Calculated properties

Q: What does r2SCAN and HSE06 give for Ag2F3 [C2/c]?
A: The highest polar longitudinal frequency is 498 cm-1.

Q: What does r2SCAN with spin–orbit coupling give for RbClF4 [C2/c]?
A: The valence spin splitting is 0.00 meV, the valence spin splitting coefficient α is 0.00 eV Å, the conduction spin splitting is 0.00 meV and the conduction spin splitting coefficient α is 0.00 eV Å.

Task: estimate the r2SCAN+D3(BJ)-ATM result for a neutral In vacancy (site 1 of 2) in Y3Sc2In3N8 [C2/m] (32-atom cell, from the pure elements) (remark: doubtful: it includes the strain energy of another functional's geometry).
Answer: defect formation energy 5.79 eV

Q: What does r2SCAN meta-GGA give for a (001) slab of monoclinic Ca4O9Ru2 [P21/c] (top layer O, then O and O)?
A: The surface energy is 1.58 J/m².